Computed values

## Ni2AuIn2 (P4/mbm)
DFT (r2SCAN) results
C11: 174 GPa
C12: 119 GPa
C13: 117 GPa
C33: 116 GPa
C44: 60.3 GPa
C66: 41.3 GPa

## ScTa2S4 (Imm2)
DFT (r2SCAN) results
C11: 230 GPa
C12: 54.8 GPa
C13: 57.9 GPa
C22: 207 GPa
C23: 52.0 GPa
C33: 212 GPa